With MACE-MPA-0 (machine-learned potential), we obtain for lead sodium oxide (PbNaO$_{2}$) (P4/mmm, #123) a unit-cell volume (Z = 1) of 56.57 Å³ and a volume per atom of 14.14 Å³. Calculations on trigonal tellurium (P3$_{1}$21, #152) with vdW-DF3-opt2 yield a unit-cell volume of 99.42 Å³ and a number of atoms in the cell of 3. Calculations on Pb4 S1 Se2 Te1 (Cmmm, #65) with DFT (LDA) yield a unit-cell volume of 440.6 Å³ and a number of formula units Z of 2. With GFN1-xTB (tight binding), we obtain for As1 B2 N1 (P$\bar{3}$m1, #164) (remark: doubtful: it relaxed to a cell whose proportions differ from the given one's by over 8%) a unit-cell volume (Z = 2) of 84.79 Å³ and a volume per atom of 10.60 Å³. With PET-OMAD-S (machine-learned potential), we obtain for Hg2 Mg2 Se1 Te3 (Fmm2, #42) a unit-cell volume of 1031 Å³, a number of formula units Z of 4 and a volume per atom of 32.21 Å³. With DFT-PBE, we obtain for praseodymium chromium rhenium silicide (PrCrRe$_{3}$Si$_{2}$) (Pnnm, #58) a unit-cell volume of 465.6 Å³, a number of atoms in the cell of 28 and a volume per atom of 16.63 Å³. With r²SCAN+rVV10, we obtain for C6 Ga2 N10 (Cmcm, #63) a unit-cell volume of 869.8 Å³ and a number of formula units Z of 4. Calculations on strontium manganese germanide (SrMnGe) (P4/nmm, #129) with PET-OMat-S (machine-learned potential) yield a unit-cell volume (6 atoms) of 146.2 Å³. With r²SCAN+rVV10, we obtain for the Mo-Ag-Ni compound MoAgNi$_{2}$ (I$\bar{4}$m2, #119) a unit-cell volume (Z = 2) of 104.5 Å³ and a volume per atom of 13.06 Å³. Calculations on tin magnesium oxide (Sn$_{2}$MgO$_{3}$) (Pmn2$_{1}$, #31) with DFT-HSE06 yield a unit-cell volume of 233.6 Å³, a number of atoms in the cell of 12 and a volume per atom of 19.47 Å³. Calculations on Cu2ZnSiSe4 (Pmn21) with DFT-PBE yield a unit-cell volume of 349.1 Å³ and a number of formula units Z of 2. With DFT-r2SCAN, we obtain for TaW4 (R-3m) a unit-cell volume (hexagonal axes, 15 atoms) of 243.7 Å³. Calculations on the Sc-Co-Ga compound Sc$_{3}$CoGa (P6$_{3}$/mmc, #194) with DFT-r2SCAN yield a unit-cell volume of 196.1 Å³, a number of formula units Z of 2 and a volume per atom of 19.61 Å³. Calculations on MgAgSn (F-43m) with TPSS yield a unit-cell volume of 274.7 Å³ and a number of atoms in the cell of 12. With DFT-r2SCAN, we obtain for hafnium zirconium carbide (Hf$_{3}$ZrC$_{4}$) (P$\bar{6}$m2, #187) a unit-cell volume of 100.7 Å³, a number of formula units Z of 1 and a volume per atom of 12.59 Å³. With DFT-HSE06, we obtain for CaSiN$_{2}$ (calcium silicon nitride) (I$\bar{4}$2d, #122) a unit-cell volume of 191.7 Å³ and a number of atoms in the cell of 16. With DFT-r2SCAN, we obtain for SrScO (P2/m) a unit-cell volume of 1917 Å³ and a number of atoms in the cell of 72. Calculations on GdIn6GaSe20 (P2) with r²SCAN+rVV10 yield a unit-cell volume (56 atoms) of 1590 Å³ and a volume per atom of 28.39 Å³. With r²SCAN+U, we obtain for MgNi2O4 (Pmmn) a unit-cell volume of 279.2 Å³ and a number of atoms in the cell of 28. Calculations on MoCo2CuAl4 (R-3m) with r²SCAN-L yield a unit-cell volume (hexagonal axes, Z = 3) of 306.6 Å³. Calculations on Br1 F2 Rb1 (P6$_{3}$/mmc, #194) with DFT-PBEsol yield a unit-cell volume (8 atoms) of 215.8 Å³. With DFT-HSE06, we obtain for Na2CdZn3AlGaO8 (P1) a unit-cell volume (16 atoms) of 204.3 Å³ and a volume per atom of 12.77 Å³. Calculations on MgFe$_{2}$O$_{4}$ (magnesium ferrite) (Imma, #74) with DFT-PBEsol yield a unit-cell volume (Z = 4) of 283.6 Å³ and a volume per atom of 10.13 Å³. Calculations on B1 C1 Re3 (P6$_{3}$mc, #186) with DFT-r2SCAN yield a unit-cell volume of 111.3 Å³ and a number of atoms in the cell of 10. With rigid-ion Morse (force field), we obtain for ordered Sr$_{0.5}$Ca$_{0.5}$O (R$\bar{3}$m, #166) a unit-cell volume (hexagonal axes, 12 atoms) of 182.4 Å³. With DFT-r2SCAN, we obtain for the Ti-Cu-Ga compound Ti$_{5}$Cu$_{3}$Ga$_{2}$ (P3m1, #156) a unit-cell volume (Z = 1) of 152.6 Å³. With r²SCAN+rVV10, we obtain for C6 F12 Te2 (P2$_{1}$/c, #14) a unit-cell volume (40 atoms) of 547.2 Å³ and a volume per atom of 13.68 Å³. With PET-OMat-S+D3(BJ) (machine-learned potential), we obtain for ordered Al$_{0.5}$Ga$_{0.5}$Se$_{2}$ (P1, #1) a unit-cell volume (6 atoms) of 149.4 Å³. With PET-MAD-S 1.6 (machine-learned potential), we obtain for Ta8Sn (I4/mmm) a unit-cell volume of 330.4 Å³ and a number of formula units Z of 2. Calculations on Cd2MnO4 (I41/amd) with r²SCAN+U yield a unit-cell volume (28 atoms) of 354.2 Å³. Calculations on sodium calcium bromide (NaCaBr$_{3}$) (Pm$\bar{3}$m, #221) with DFT-PBEsol yield a unit-cell volume (5 atoms) of 173.4 Å³ and a volume per atom of 34.69 Å³. Calculations on KGd(CO3)2 (Pmc21) with DFT-r2SCAN yield a unit-cell volume (Z = 2) of 252.6 Å³.